Simulation summary

According to r2SCAN+rVV10, an electron trapped by its own lattice distortion in BiSrS2F [P4/nmm, tetragonal] (remark: By its imaginary polar vibration the perfect crystal would distort at 0 K, and these numbers are for the undistorted form; no self-trapped carrier was found) has a trapping energy of 0.00 eV.
According to r2SCAN, LaAlB2O6 [R-3, rhombohedral] (absolute temperature 300 K) has a lattice thermal conductivity within one 100 nm grain (a) of 5.0 W/(m K), a lattice thermal conductivity within one 100 nm grain (b) of 5.0 W/(m K) and a lattice thermal conductivity within one 100 nm grain (c) of 2.7 W/(m K).
According to r2SCAN with HSE06 band edges, fluorine replacing sulfur in Pt2CuS4 [P2/m, monoclinic] (2m site at (0.25, 0, 0.76)) has a transition level above valence band (+1/0) of 0.89 eV and a transition level below conduction band (+1/0) of 0.01 eV.
According to r2SCAN with HSE06 band edges, a nitrogen antisite on the tungsten site in wurtzite-derived WZn3N4 (at the chemical potentials of the host's decomposition phases) has a formation energy with Fermi level in mid gap of 8.70 eV.
At the r2SCAN level, the (11-20) surface plane of Ir3Fe [P63/mmc, hexagonal] shows a surface energy of 2.78 J/m2.
According to r2SCAN+rVV10, cubic CdTe(100)/L-Mg2NF(001) has a work of separation of 0.613 J/m², a shortest distance across of 2.28 Å and an interface dipole of 1.18 eV.
According to r2SCAN, Al2Pd2MgSc [P-3m1, trigonal] has an interband ε2 (3 eV) of 9.7 and an interband ε2 (5 eV) of 5.8.
At the r2SCAN level, VCuO3F [P-1, triclinic] (absolute temperature 600 K) shows a lattice thermal conductivity of 3.5 W/(m K), an isotopically pure lattice thermal conductivity of 3.5 W/(m K), a lattice thermal conductivity in 100 nm grains of 3.1 W/(m K), a lattice thermal diffusivity of 0.99 mm²/s, an isochoric heat capacity of 3.50 MJ/(m³ K) and a heat capacity weighted anharmonic linewidth percent of frequency of 5.8.